| Crystal | Symmetry | Theory | Remark | Heat of formation [eV/atom] |
|---|---|---|---|---|
| Pd2PtZr | Cmcm | SOGGA | doubtful: it includes the strain energy of another functional's geometry | -0.9 |
| Pt3CuMo4 | Amm2 | PET-OMat-S (machine-learned potential) | - | -0.2 |
| omeiite (OsAs2) | - | SCAN | - | -0.3 |
| Tl3Na2Br5 | C2/m | r2SCAN meta-GGA | - | -1.4 |